Calculated properties

When Fr<sub>3</sub>Rb<sub>2</sub>(O<sub>2</sub>)<sub>4</sub> (C2/m, #12) is calculated with r2SCAN+rVV10, the average volume per atom is 24.6 Å³/atom.
We ran r2SCAN on Ti<sub>2</sub>MnFe (Fm-3m, #225) and found that its real part of the relative permittivity at 633 nm is 2.0 and its imaginary permittivity ε″ at 633 nm is 16.
When n-type carriers in YInWO<sub>6</sub> (P4<sub>2</sub>nm, #102) is calculated with HSE06 with spin–orbit coupling, the maximum power factor per unit relaxation time (PF/τ) at 300 K is 10 ×10¹⁰ W/(m K² s), the maximum power factor per unit relaxation time (PF/τ) at 600 K is 17 ×10¹⁰ W/(m K² s) and the maximum power factor per unit relaxation time (PF/τ) at 900 K is 19 ×10¹⁰ W/(m K² s).
When Fr4ZnP2 (R-3m) is calculated with PET-MAD-S 1.6 (machine-learned potential), the G<sub>VRH</sub> is 7.20 GPa, the aggregate Young's modulus Y (VRH) is 18.87 GPa, the C<sub>11</sub> is 28.68 GPa, the C<sub>12</sub> is 14.09 GPa, the C<sub>13</sub> is 8.04 GPa and the C<sub>33</sub> is 32.46 GPa.
When a nitrogen monovacancy in Sr<sub>5</sub>Ge<sub>2</sub>N<sub>6</sub> (C2/c, #15) (Wyckoff position 8f (0.22, 0.07, 0.44), chemical potentials set by the host's decomposition products) is calculated with r2SCAN with HSE06 band edges, the defect formation energy at mid-gap is 0.33 eV.
We ran r2SCAN+rVV10 on CaBi<sub>2</sub>Cu<sub>2</sub>O<sub>4</sub>Te<sub>2</sub> (I4/mmm, #139) and found that its N(E<sub>F</sub>) is 0.29 per eV per atom.
We ran PBEsol on Ge<sub>3</sub>As<sub>4</sub> (I-43d, #220) and found that its minimum optical phonon frequency ω<sub>min</sub> at the Γ point (imaginary modes negative) is 40.65 cm-1.
We ran r2SCAN+rVV10 on InAl<sub>2</sub>Sb<sub>3</sub> (Cmc2<sub>1</sub>, #36) and found that its modulus of rigidity is 28 GPa and its E is 72 GPa.
We ran r2SCAN on BaAg<sub>2</sub>SiF<sub>8</sub> (P2/m, #10) and found that its average volume per atom is 14.8 Å³/atom.
When BaCaZn<sub>2</sub>Sn<sub>2</sub> (P-3m1, #164) is calculated with r2SCAN, the formation enthalpy is -0.61 eV atom⁻¹.
When the 121Sb Mössbauer spectrum of La5Ni2Sb (I4/mcm) is calculated with r2SCAN, the isomeric shift of Sb referred to InSb is 1.42 mm/s.
We ran r2SCAN with HSE06 band edges on tungsten-site niobium in In<sub>6</sub>WO<sub>12</sub> (R-3, #148) and found that its E(+/-) - E<sub>VBM</sub> is 1.10 eV and its E<sub>CBM</sub> - E(+/-) is 2.59 eV.